{"compound": "MnPt5Ag2", "space_group": "I4/mmm", "method": "r2SCAN with spin–orbit coupling", "μ_orb of Ag (spins ∥ c) [μB]": -0.003}
{"compound": "Ag2VO2(AsO4)", "space_group": "P-1, triclinic", "system": "vanadium vacancy", "method": "r2SCAN with HSE06 band edges", "charge-state transition level (−5/−4) referenced to the VBM [eV]": 2.33, "charge-state transition level (−5/−4) under the CBM [eV]": 0.57}